{"formula": "GaAl3As4", "sg": "P-43m, #215", "xc": "HSE06", "magnetic moment [μB/formula unit]": 0.00}
{"formula": "KMnSbI6", "sg": "P312, #149", "xc": "HISS", "remark": "other calculations of this phase find no net moment", "magnetic moment [μB/formula unit]": 5.00}
{"formula": "MnFe4Ga", "sg": "P-1", "xc": "r2SCAN", "magnetic moment [μB/formula unit]": 13.9}
{"formula": "Sr3BN3", "sg": "P4/mmm, #123", "xc": "r2SCAN+rVV10", "magnetic moment [μB/formula unit]": 0.00}
{"formula": "HfVF6", "sg": "Fm-3m, #225", "xc": "r2SCAN", "magnetic moment [μB/formula unit]": 0.00}
{"formula": "ScMg4Rh4Ga", "sg": "R-3m, #166", "xc": "r2SCAN", "magnetic moment [μB/formula unit]": 0.00}
{"formula": "RuIrO5", "sg": "Cc, #9", "xc": "r2SCAN+rVV10", "magnetic moment [μB/formula unit]": 0.00}
{"formula": "VPt5", "sg": "Cmmm, #65", "xc": "PBEsol", "remark": "other calculations of this phase find no net moment", "magnetic moment [μB/formula unit]": 0.56}
{"formula": "Ba4CaScRuMoO12", "sg": "Pmmn, #59", "xc": "r2SCAN+U+rVV10", "magnetic moment [μB/formula unit]": 0.00}
{"formula": "HfCrAu6", "sg": "P4/mmm, #123", "xc": "WC", "remark": "not the ground state", "magnetic moment [μB/formula unit]": 4.70}
{"formula": "Gd3Pd6Sb5", "sg": "Pmmn, #59", "xc": "PBE+U", "magnetic moment [μB/formula unit]": 7.07}
{"formula": "LaPd2GeSb", "sg": "P4/nmm", "xc": "r2SCAN+rVV10", "magnetic moment [μB/formula unit]": 0.00}
{"formula": "CaCu5-type LaCo5", "sg": "P6/mmm, #191", "xc": "rev-vdW-DF2", "magnetic moment [μB/formula unit]": 6.65}
{"formula": "LiMgCl3", "sg": "R-3, #148", "xc": "r2SCAN0", "magnetic moment [μB/formula unit]": 0.00}
{"formula": "K2ReCl3Br3", "sg": "R3m, #160", "xc": "HSE06@PBE", "remark": "another spin order may be lower", "magnetic moment [μB/formula unit]": 3.00}
{"formula": "RuAu3P3", "sg": "Pmn21", "xc": "r2SCAN+rVV10", "magnetic moment [μB/formula unit]": 0.00}
{"formula": "CuCo3Al2", "sg": "P4/mmm, #123", "xc": "PBEsol", "remark": "another spin order may be lower", "magnetic moment [μB/formula unit]": 1.03}
{"formula": "La3Lu5O12", "sg": "Pm, #6", "xc": "r2SCAN", "magnetic moment [μB/formula unit]": 0.00}
{"formula": "Ba4Nb25O40", "sg": "P2/m, #10", "xc": "r2SCAN", "magnetic moment [μB/formula unit]": 0.00}
{"formula": "Zr6FeGa2", "sg": "P-62m, #189", "xc": "r2SCAN", "magnetic moment [μB/formula unit]": 0.00}
{"formula": "LaTeF", "sg": "P4/nmm", "xc": "r2SCAN", "magnetic moment [μB/formula unit]": 0.00}
{"formula": "MoCrIr6", "sg": "P4/mmm, #123", "xc": "r2SCAN", "magnetic moment [μB/formula unit]": 2.22}
{"formula": "Co2Ge3", "sg": "C2/c", "xc": "r2SCAN", "remark": "the magnetic order is undecided", "magnetic moment [μB/formula unit]": 0.14}
{"formula": "ThCoGe", "sg": "Pnma, #62", "xc": "r2SCAN", "magnetic moment [μB/formula unit]": 0.95}
{"formula": "AuSb3I12Br8Cl24", "sg": "P-1, #2", "xc": "rev-vdW-DF2", "magnetic moment [μB/formula unit]": 0.00}
{"formula": "CrPt2Zn", "sg": "P4/mmm, #123", "xc": "PBEsol", "magnetic moment [μB/formula unit]": 0.00}
{"formula": "Sr3Ge2C6H3", "sg": "R3m, #160", "xc": "PBEsol", "magnetic moment [μB/formula unit]": 0.00}
{"formula": "Heusler Co2MnSi", "xc": "r2SCAN", "magnetic moment [μB/formula unit]": 5.0}
{"formula": "Ti5Fe4Ir", "sg": "P4/mmm, #123", "xc": "LDA+SOC", "magnetic moment [μB/formula unit]": 0.64}
{"formula": "CrS2", "sg": "Pa-3", "xc": "PBEsol", "magnetic moment [μB/formula unit]": 2.04}
{"formula": "Li3MnF7", "sg": "R3m", "xc": "PBE+U", "remark": "other calculations of this phase find no net moment", "magnetic moment [μB/formula unit]": 3.00}
{"formula": "zinc-blende manganese monoantimonide", "xc": "r2SCAN", "magnetic moment [μB/formula unit]": 4.0}